Calculated properties

compound & symmetry & theory & volume of the unit cell (Z = 2) [Å³] \\
\hline
Mn5Co6Ga & Cmmm & r2SCAN meta-GGA & 274.3 \\